{"formula": "InAl7N5AsP2", "sg": "Pm, monoclinic", "case": "+2% uniaxial strain along [010]", "xc": "GGA-PBEsol", "lowest ω_opt(Γ) (< 0 if imaginary) [cm-1]": 69.30}
{"formula": "Ta2WVS8", "sg": "Pmm2, orthorhombic", "xc": "r2SCAN+D3(BJ)", "lowest ω_opt(Γ) (< 0 if imaginary) [cm-1]": 24.08}
{"formula": "WVMo2S8", "sg": "P-6m2, hexagonal", "case": "on the lattice of WHfMo2S8", "xc": "rVV10", "lowest ω_opt(Γ) (< 0 if imaginary) [cm-1]": 16.50}
{"formula": "ordered SnCdSe1.5Te0.5", "sg": "Pm, monoclinic", "case": "on the lattice of Zn2Cd2Se3Te", "xc": "r²SCAN", "lowest ω_opt(Γ) (< 0 if imaginary) [cm-1]": 25.26}